Pt3B2 [R-3c] was studied in r2SCAN meta-GGA, where its electronic density of states N(EF) with SO coupling equals 0.13 per eV per atom and its cohesive energy including spin-orbit coupling equals 5.78 eV atom⁻¹.
Within r2SCAN+rVV10, CaGd₂Po₄ [P2/m] is found to have a largest magnetic moment from the spin density integrated over an atomic sphere of 7.06 μB.
Within r2SCAN meta-GGA, Lu₂Fe₃CoSi₄ [P4/nmm] is found to have a crystal density of 7.79 g/cm3, a ΔE vs. competing phases of 2 meV/atom, a crystal binding energy relative to isolated atoms of 5.21 eV atom⁻¹ and a DOS(EF) of 0.32 per eV per atom.
Within TPSS, Hf₃PtAl₃Si₂ [P6̄2m] is found to have a cell volume per atom of 16.6 Å³ per atom.
Within r2SCAN+rVV10, K₂AuP [Cmcm] is found to have a distance to the convex hull of 0.0 meV/atom, a crystal binding energy relative to isolated atoms of 2.88 eV atom⁻¹, a crystal density of 4.67 g/cm3 and a formation energy with SOC of -0.578 eV atom⁻¹.
Zr-doped SiO₂ glass (17 cation % Zr) was studied in r2SCAN with HSE06's shift (remark: a learned potential made the glass), where its calculated Tauc optical gap equals 5.982 eV and its index of refraction at 633 nm equals 1.564.
Within HSE06 hybrid DFT, Ag6TeO6 [R-3] is found to have an ε_inf of 5.24, an index of refraction of 2.29, a birefringence Δn of 0.029, a sub-gap reflectivity R of 0.154 and a high-frequency polarizability α∞ of 26.0 Å³ per formula unit.
CsK₂Na₃Br₆ [C2/m] was studied in r2SCAN+rVV10, where its Vzz(Cs) equals -6.88 ×10²¹ V/m², its Cs quadrupolar asymmetry parameter ηQ equals 0.62, its Cs quadrupolar coupling magnitude equals 0.571 MHz, its highest pure quadrupole resonance frequency of cesium equals 0.117 MHz, its Vzz(K) equals -1.08 ×10²¹ V/m² and its K quadrupolar asymmetry parameter ηQ equals 0.31.
Mg₂LaPt [Cmcm] was studied in HSE06 hybrid DFT, where its N(E) within ~0.2 eV of EF equals 0.400 states/eV per atom.
Within r2SCAN+rVV10, F-43m SiGe(110) on P-4m2 Si3Ge(112) [diamond structure (110)] is found to have an ideal work of adhesion of 3.32 J/m^2, a closest atomic contact across the interface of 2.35 Å and an interface dipole Δ of 0.14 eV.
Within r2SCAN meta-GGA, NbVSn [I4mm] is found to have a reflectance at a wavelength of 450 nm of 53 %, a reflectance at a wavelength of 550 nm of 55 %, a reflectance at a wavelength of 633 nm of 55 % and a reflectance at a wavelength of 650 nm of 56 %.
FeMn2TiO6 [R3] was studied in GGA-PBEsol, where its θD^el equals 550.6 K.
Ca2Ni3Si5 [Ibam] was studied in r2SCAN meta-GGA, where its absorptive part of the interband relative permittivity at 0.5 eV equals 94, its absorptive part of the interband relative permittivity at 0.75 eV equals 44, its absorptive part of the interband relative permittivity at 1 eV equals 29, its absorptive part of the interband relative permittivity at 1.25 eV equals 19, its absorptive part of the interband relative permittivity at 1.5 eV equals 16 and its absorptive part of the interband relative permittivity at 2 eV equals 11.
Mn₉Te₈ [P1] was studied in r2SCAN+rVV10, where its mean net atomic charge of Mn from Bader analysis equals 0.79 e and its mean net atomic charge of Te from Bader analysis equals -0.88 e.
Within GGA-PBEsol, a neutral Ce vacancy defect in CeCu₂Si₂ [I4/mmm] (25-atom supercell, elemental reference states) is found to have a formation energy E_f of 4.53 eV.
C₄H₁₀ClNO₃ [P2₁] was studied in r2SCAN+rVV10, where its conduction-band density-of-states effective mass equals 3.0 m0, its effective conduction band density of states (300 K) equals 1.3e+20 cm^-3, its gap to the next-higher conduction band equals 0.07 eV, its hole effective mass equals 47 m0, its mh* (DOS) equals 29 m0 and its Nv at 300 K equals 3.9e+21 cm^-3.
Within r2SCAN meta-GGA, K3NpO4(OH)2·2H2O [P21/c] is found to have a shear modulus of 16.0 GPa, a Young's modulus E of 41.5 GPa, a negative ratio of transverse to axial strain of 0.30, a crystal density of 3.71 g/cm3, a bulk modulus B of 33.7 GPa and a universal anisotropy index A^U of 0.29.
In₂AlBN₄ [Pm] was studied in r2SCAN meta-GGA, where its cell volume per atom equals 11.5 Å³ per atom.
Within r2SCAN meta-GGA, Ce₆B₂C₃Br₃ [P2/m] is found to have a ρλ along the worst axis of 253 ×10⁻¹⁶ Ω m².
Within HSE06+BSE, PCl₃ [P6₃] is found to have an electron–hole binding energy of the lowest direct excitonic state of 2.302 eV, a lowest optically allowed excitonic transition energy of 3.177 eV and a 589 nm refractive index with excitonic contributions included of 1.825.
Within r2SCAN+D4, rhombohedral GeSe [R3m] is found to have an E_f of -0.19 eV atom⁻¹. Experimentally, GeSe (Pnma) has a formation enthalpy of -50.3 kJ/mol (298.15 K, fluorine combustion calorimetry).
Na3Sc2InSe6 [C2/m] was studied in r2SCAN meta-GGA, where its mean Bader atomic volume of sodium equals 9.5 Å³, its mean Bader atomic volume of scandium equals 10.9 Å³, its mean Bader atomic volume of indium equals 16.5 Å³ and its mean Bader atomic volume of selenium equals 35.7 Å³.
Within r2SCAN meta-GGA, YVS3 [Pnma] is found to have a m*h,b of 1.4 m0, a hole mass parallel to the c-axis of 3.6 m0 and a hole effective mass along a of 4.2 m0.
Within r2SCAN meta-GGA, ZrPdCuSi₂ [I4̄m2] is found to have an E_f of -0.70 eV atom⁻¹.
Within r2SCAN meta-GGA, Sn₃SbO₈ [Immm] is found to have a minimum plasma frequency over polarization directions of 2.34 eV, a middle principal plasma frequency normalised by the highest of 0.85, a planar-surface αs of 73 %, a visible light transmittance of a film 10 nm thick of 91 %, a −Re(ε)/Im(ε) at a wavelength of 633 nm of 0.00 and a reflectivity R(λ = 633 nm) of 12 %.
Ni₅Ge [Cmmm] was studied in MACE-MPA-0 (machine-learned potential), where its lowest zone-center optical phonon frequency (negative if imaginary) equals 143.2 cm⁻¹.
Interstitial Ge in Cu2GeSe3 [Cc] (in the growth that favours it most) was studied in r2SCAN with HSE06 band edges (remark: further charges may be stable), where its E_f(q = +2, EF = E_VBM) equals 1.53 eV.
ZnGaAlTe₄ [I4̄] was studied in r2SCAN+rVV10, where its bulk elastic modulus equals 38 GPa.
La₆Mg₂CoN [I4/m] was studied in r2SCAN meta-GGA, where its Vzz(Mg) equals 0.33 ×10²¹ V/m², its Mg quadrupolar asymmetry parameter ηQ equals 0.00, its Mg quadrupolar coupling magnitude equals 1.57 MHz, its highest pure quadrupole resonance frequency of magnesium equals 0.472 MHz, its Vzz(Co) equals 5.63 ×10²¹ V/m² and its Co quadrupolar asymmetry parameter ηQ equals 0.00.
SrSbAsO₆ [P312] was studied in r2SCAN meta-GGA, where its maximum polar LO phonon wavenumber equals 728 cm⁻¹.
Within r2SCAN meta-GGA, imiterite (Ag₂HgS₂) is found to have a calculated bandgap energy of 0.89 eV.
K₂HgSiTe₄ [I4̄2m] was studied in PET-MAD-S 1.6 (machine-learned potential), where its bulk elastic modulus equals 19 GPa.